crystal  symmetry  theory  result
Ca₂Pd₄GeSi₃  P4̄m2  r²SCAN  Si 3p orbital occupancy per atom 3.0; centre of gravity of the occupied Si 3p states with respect to the Fermi energy -3.35 eV
Ir₈PdZnB₆  Pmmm  r²SCAN  Ir 5d orbital occupancy per atom 7.9; centre of gravity of the occupied Ir 5d states with respect to the Fermi energy -3.90 eV; Pd 4d orbital occupancy per atom 9.3; centre of gravity of the occupied Pd 4d states with respect to the Fermi energy -2.73 eV; Zn 3d orbital occupancy per atom 10; centre of gravity of the occupied Zn 3d states with respect to the Fermi energy -7.59 eV
PbSnTe₂  P4/mmm  r²SCAN+rVV10  Te 5s orbital occupancy per atom 1.8; DOS-weighted average of E − E_VBM over occupied Te 5s states -11.64 eV; Te 5p orbital occupancy per atom 4.4; DOS-weighted average of E − E_VBM over occupied Te 5p states -3.03 eV
V₂PdPt₃  Pmm2  r²SCAN  V 3d orbital occupancy per atom 3.8; centre of gravity of the occupied V 3d states with respect to the Fermi energy -1.96 eV; Pd 4d orbital occupancy per atom 9.2; centre of gravity of the occupied Pd 4d states with respect to the Fermi energy -3.39 eV; Pt 5d orbital occupancy per atom 8.9; centre of gravity of the occupied Pt 5d states with respect to the Fermi energy -3.77 eV
Hf3Cu8  Pnma  r²SCAN  Hf 5d orbital occupancy per atom 3.3; centre of gravity of the occupied Hf 5d states with respect to the Fermi energy -2.49 eV; Cu 3d orbital occupancy per atom 9.7; centre of gravity of the occupied Cu 3d states with respect to the Fermi energy -3.47 eV
Ag₅Rh₂F₁₂  C2/m  r²SCAN  Ag 4d orbital occupancy per atom 9.8; DOS-weighted average of E − E_VBM over occupied Ag 4d states -1.33 eV; Rh 4d orbital occupancy per atom 7.1; DOS-weighted average of E − E_VBM over occupied Rh 4d states -2.59 eV; F 2p orbital occupancy per atom 5.6; DOS-weighted average of E − E_VBM over occupied F 2p states -4.63 eV
Y₄Rh₃Si  Pmm2  r²SCAN  Y 4d orbital occupancy per atom 1.9; centre of gravity of the occupied Y 4d states with respect to the Fermi energy -2.07 eV; Rh 4d orbital occupancy per atom 8.5; centre of gravity of the occupied Rh 4d states with respect to the Fermi energy -2.30 eV; Si 3p orbital occupancy per atom 3.0; centre of gravity of the occupied Si 3p states with respect to the Fermi energy -2.51 eV
BaLa₂Mg₂In₂  R3̄m  r²SCAN  Ba 5p orbital occupancy per atom 6.0; centre of gravity of the occupied Ba 5p states with respect to the Fermi energy -14.38 eV; La 5d orbital occupancy per atom 2.4; centre of gravity of the occupied La 5d states with respect to the Fermi energy -1.62 eV; La 4f orbital occupancy per atom 0.1; centre of gravity of the occupied La 4f states with respect to the Fermi energy -0.98 eV
BaGa  R-3m  r²SCAN+rVV10  Ba 5p orbital occupancy per atom 6.0; centre of gravity of the occupied Ba 5p states with respect to the Fermi energy -14.22 eV; Ga 4s orbital occupancy per atom 1.2; centre of gravity of the occupied Ga 4s states with respect to the Fermi energy -6.32 eV; Ga 4p orbital occupancy per atom 2.8; centre of gravity of the occupied Ga 4p states with respect to the Fermi energy -2.12 eV
fluorite-type PrH₂  -  r²SCAN  Pr 5d orbital occupancy per atom 2.1; centre of gravity of the occupied Pr 5d states with respect to the Fermi energy -2.79 eV; H 1s orbital occupancy per atom 1.2; centre of gravity of the occupied H 1s states with respect to the Fermi energy -4.39 eV
Mn₂AuN  P2₁/m  r²SCAN  Mn 3d orbital occupancy per atom 5.4; centre of gravity of the occupied Mn 3d states with respect to the Fermi energy -3.40 eV; Au 5d orbital occupancy per atom 9.7; centre of gravity of the occupied Au 5d states with respect to the Fermi energy -4.75 eV; N 2p orbital occupancy per atom 4.5; centre of gravity of the occupied N 2p states with respect to the Fermi energy -5.28 eV
FeGeIrO6  P-31c  r²SCAN+U  Fe 3d orbital occupancy per atom 5.6; centre of gravity of the occupied Fe 3d states with respect to the Fermi energy -7.02 eV; Ge 4s orbital occupancy per atom 0.6; centre of gravity of the occupied Ge 4s states with respect to the Fermi energy -8.52 eV; Ge 4p orbital occupancy per atom 0.9; centre of gravity of the occupied Ge 4p states with respect to the Fermi energy -6.22 eV
K₂Ag₂HfS₄  C222  r²SCAN+rVV10  K 3p orbital occupancy per atom 6.0; DOS-weighted average of E − E_VBM over occupied K 3p states -13.75 eV; Ag 4d orbital occupancy per atom 9.7; DOS-weighted average of E − E_VBM over occupied Ag 4d states -3.52 eV; Hf 5d orbital occupancy per atom 3.0; S 3p orbital occupancy per atom 4.9
YScPt₄Al₂  P6̄m2  r²SCAN  Al 3p orbital occupancy per atom 2.2; centre of gravity of the occupied Al 3p states with respect to the Fermi energy -3.73 eV
La₄GdSe₅  R3̄m  r²SCAN+rVV10  Se 4p orbital occupancy per atom 4.4; centre of gravity of the occupied Se 4p states with respect to the Fermi energy -4.55 eV
K2Pb(OH)6  R-3  r²SCAN  O 2p orbital occupancy per atom 5.0; DOS-weighted average of E − E_VBM over occupied O 2p states -1.88 eV; H 1s orbital occupancy per atom 0.3; DOS-weighted average of E − E_VBM over occupied H 1s states -4.66 eV
HgBiAs  P3m1  r²SCAN+rVV10  As 4s orbital occupancy per atom 1.8; centre of gravity of the occupied As 4s states with respect to the Fermi energy -10.81 eV; As 4p orbital occupancy per atom 3.7; centre of gravity of the occupied As 4p states with respect to the Fermi energy -3.14 eV
Ag₃Zn₇Ga  P3m1  r²SCAN  Ga 4p orbital occupancy per atom 3.4; centre of gravity of the occupied Ga 4p states with respect to the Fermi energy -3.95 eV
C₅H₉Cl₂N₃  P2₁/c  r²SCAN+rVV10  C 2p orbital occupancy per atom 2.8; DOS-weighted average of E − E_VBM over occupied C 2p states -5.27 eV; H 1s orbital occupancy per atom 0.6; DOS-weighted average of E − E_VBM over occupied H 1s states -6.77 eV; N 2p orbital occupancy per atom 3.6; DOS-weighted average of E − E_VBM over occupied N 2p states -7.11 eV
C₇H₁₄ClN₁₀NdO₆  P1̄  r²SCAN+rVV10  Nd 5d orbital occupancy per atom 1.2; DOS-weighted average of E − E_VBM over occupied Nd 5d states -3.86 eV; C 2p orbital occupancy per atom 2.3; DOS-weighted average of E − E_VBM over occupied C 2p states -5.89 eV; O 2p orbital occupancy per atom 4.7; DOS-weighted average of E − E_VBM over occupied O 2p states -3.64 eV
MnFeCo₂  Imm2  r²SCAN  Mn 3d orbital occupancy per atom 5.8; centre of gravity of the occupied Mn 3d states with respect to the Fermi energy -2.18 eV; Fe 3d orbital occupancy per atom 6.7; centre of gravity of the occupied Fe 3d states with respect to the Fermi energy -2.98 eV; Co 3d orbital occupancy per atom 7.8; centre of gravity of the occupied Co 3d states with respect to the Fermi energy -2.61 eV
Ag5Ga2Sn  Immm  r²SCAN  Ag 4d orbital occupancy per atom 9.8; centre of gravity of the occupied Ag 4d states with respect to the Fermi energy -5.15 eV; Ga 4s orbital occupancy per atom 1.4; centre of gravity of the occupied Ga 4s states with respect to the Fermi energy -6.23 eV; Ga 4p orbital occupancy per atom 2.3; centre of gravity of the occupied Ga 4p states with respect to the Fermi energy -3.76 eV
C10H12AgF3N2O2  P-1  r²SCAN+rVV10  N 2p orbital occupancy per atom 3.6; DOS-weighted average of E − E_VBM over occupied N 2p states -4.96 eV; H 1s orbital occupancy per atom 0.7; DOS-weighted average of E − E_VBM over occupied H 1s states -5.37 eV; F 2p orbital occupancy per atom 5.1; DOS-weighted average of E − E_VBM over occupied F 2p states -6.45 eV
Rb₃TlNp₂Te₆  C2/m  r²SCAN+rVV10  Np 5f orbital occupancy per atom 4.0; centre of gravity of the occupied Np 5f states with respect to the Fermi energy -0.86 eV; Te 5s orbital occupancy per atom 1.7; centre of gravity of the occupied Te 5s states with respect to the Fermi energy -10.09 eV; Te 5p orbital occupancy per atom 4.6; centre of gravity of the occupied Te 5p states with respect to the Fermi energy -1.64 eV